In4TeSe2S (space group P3m1) was studied in MACE-MPA-0+D3(BJ) (machine-learned potential), where its cell volume equals 246.2 Å³, its number of formula units Z equals 1 and its volume per atom equals 30.78 Å³.

La2O6RhY (space group P2_1, No. 4) was studied in r2SCAN meta-GGA, where its cell volume equals 553.2 Å³ and its number of atoms in the cell equals 40.